First-principles data

* scandium iron boride (ScFe₃B₂) (P6/mmm): r²SCAN compression modulus 196 GPa
* intermetallic HfNi₁₅ (P4/mmm): r²SCAN DOS at E_F with SOC 1.13 per eV per atom, binding energy per atom relative to free atoms (SOC included) 4.74 eV atom⁻¹
* intermetallic Mg₈Au₆Al (R3̄): r²SCAN cell volume per atom 19.6 Å³ per atom
* scandium ruthenium platinum germanide (Sc₃RuPt₂Ge₃) (Amm2): r²SCAN compression modulus 157 GPa
* tantalum niobium selenide (TaNbSe₄) (P6̄m2): r²SCAN+rVV10 ε″ (interband, 0.5 eV) 0.40, ε″ (interband, 0.75 eV) 0.16, ε″ (interband, 1 eV) 0.34, ε″ (interband, 1.25 eV) 5.8, ε″ (interband, 1.5 eV) 5.2, ε″ (interband, 2 eV) 4.9
* intermetallic ScRh₄PdGa₂ (P4/mmm): r²SCAN real permittivity ε′ at 633 nm 2.9, imaginary part of the dielectric function at 633 nm 24
* Sr2CePuO6 (P21/c): r²SCAN shifted to the HSE06 gap refractive index n (λ → ∞) 2.03, electronic contribution to the dielectric constant 4.13, 589 nm refractive index 2.10, birefringence Δn at long wavelengths 0.023, birefringence value (Δn) at λ = 589 nm 0.031, Abbe number 17
* lanthanum zinc aluminum sulfide (La₃ZnAlS₇) (P6₃), for T = 300 K: r²SCAN phonon frequency at 50% of cumulative κ_lat (grain size 100 nm) 45 cm^-1, phonon frequency at 90% of cumulative κ_lat (grain size 100 nm) 119 cm^-1
* magnesium silver antimonide (F4̄3m), electrons as charge carriers: HSE06 + spin-orbit coupling Seebeck coefficient S at T = 900 K and doping concentration 1e+18 cm⁻³ -1 μV K⁻¹, Seebeck coefficient S at T = 900 K and doping concentration 1e+19 cm⁻³ -2 μV K⁻¹, Seebeck coefficient S at T = 900 K and doping concentration 1e+20 cm⁻³ -3 μV K⁻¹, Seebeck coefficient S at T = 900 K and doping concentration 1e+21 cm⁻³ -20 μV K⁻¹
* NiCr2PaO8 (I-4m2): r²SCAN+U shifted to the HSE06 gap refractive index n (λ → ∞) 2.30, electronic contribution to the dielectric constant 5.30, 589 nm refractive index 2.51, birefringence Δn at long wavelengths 0.208, birefringence value (Δn) at λ = 589 nm 0.264, lowest photon energy with direct absorption coefficient α_dir ≥ 1 μm⁻¹ 2.31 eV
* gold tin arsenide (AuSn₄As₂) (P1̄): r²SCAN+rVV10 theoretical band gap 0.00 eV
* intermetallic In₄Sn₃ (R3̄m): r²SCAN shortest Sn–Sn distance 2.97 angstrom, d_NN(In–Sn) 3.00 angstrom